Computed values

Task: estimate the DFT-r2SCAN result for DyOsB2 (Pnma).
Answer: ΔSC (no 4f moments) 0.58 meV, relative variation of the superconducting energy gap with 4f local moments excluded 47 %, London penetration depth in the absence of 4f moments 130 nm, superconducting coherence length without 4f magnetic moments 50 nm, phonon-enhanced Sommerfeld coefficient 5.2 mJ/(K² mol of formula units) and spin-summed density of states at the Fermi energy 0.34 per eV per atom